Compound, Space group, Method, Altermagnetic (AM) stabilisation energy ΔE = min(E_non-AM) − min(E_AM) [meV per magnetic atom]
Cu2ZnO3, F222, r²SCAN+U, -2.1